First-principles data

Task: estimate the DFT (r2SCAN) result for Cs4Sr2Cl4IBr3 (Amm2).
Answer: ΔH_f -2.40 eV/atom

Task: estimate the DFT (r2SCAN) result for Ru6TaY5 (Immm, orthorhombic).
Answer: ΔH_f -0.35 eV/atom

Task: estimate the r2SCAN+rVV10 result for ScHfRuCu (F-43m).
Answer: ΔH_f -0.47 eV/atom

Q: What does DFT (r2SCAN) give for Co3Ta (Pmma, orthorhombic)?
A: The ΔH_f is 0.00 eV/atom.

Task: estimate the DFT (r2SCAN) result for HfTaC (R-3m).
Answer: ΔH_f -0.69 eV/atom

Task: estimate the r2SCAN+rVV10 result for PbSr4Se5 (I4/m, tetragonal).
Answer: ΔH_f -2.04 eV/atom

Q: What does DFT (r2SCAN) give for BiScO3 (C2/c)?
A: The ΔH_f is -2.54 eV/atom.

Task: estimate the r2SCAN+rVV10 result for C20H17GeN (P-1).
Answer: ΔH_f 0.04 eV/atom

Q: What does DFT (r2SCAN) give for Al2RhMg (Cmcm, orthorhombic)?
A: The ΔH_f is -0.60 eV/atom.

Task: estimate the DFT (r2SCAN) result for Ca2Pd5Cu2Ge (P4/mbm).
Answer: ΔH_f -0.51 eV/atom

Q: What does DFT (r2SCAN) give for VHfGe (I4/mmm, tetragonal)?
A: The ΔH_f is -0.69 eV/atom.

Q: What does r2SCAN+rVV10 give for In2TlRbBr8 (I-4, tetragonal)?
A: The ΔH_f is -1.16 eV/atom.

Task: estimate the DFT (r2SCAN) result for Zr4ZnAlC2 (P-6m2).
Answer: ΔH_f -0.66 eV/atom

Q: What does r2SCAN+rVV10 give for Ba4SbP2 (I-42d, tetragonal)?
A: The ΔH_f is -1.21 eV/atom.

Task: estimate the optB88-vdW result for CuRuMo (I4mm, tetragonal).
Answer: ΔH_f 0.15 eV/atom

Task: estimate the DFT (r2SCAN) result for Pd5Sc4Y (P4/mmm, tetragonal).
Answer: ΔH_f -0.90 eV/atom

Task: estimate the r2SCAN+U result for NpNaRb2O4 (P2/m, monoclinic).
Answer: ΔH_f -2.43 eV/atom

Task: estimate the DFT (r2SCAN) result for Ag7MgBa2 (P-4m2, tetragonal).
Answer: ΔH_f -0.17 eV/atom

Q: What does DFT (PBEsol) give for WPt4 (I4/m)?
A: The ΔH_f is -0.29 eV/atom.

Q: What does DFT (PBEsol) give for ZnCo2Hf2 (Immm, orthorhombic)?
A: The ΔH_f is -0.39 eV/atom.

Q: What does DFT (r2SCAN) give for delafossite AgLuO2?
A: The ΔH_f is -2.47 eV/atom.

Task: estimate the hybrid DFT (HSE06) result for GaTlLi2Se4 (I-42m, tetragonal).
Answer: ΔH_f -0.88 eV/atom

Task: estimate the DFT (PBEsol) result for Sr2CP2BrI (Cm, monoclinic).
Answer: ΔH_f -0.96 eV/atom

Q: What does DFT (r2SCAN) give for Hf2RhGa2 (P4/mbm)?
A: The ΔH_f is -0.73 eV/atom.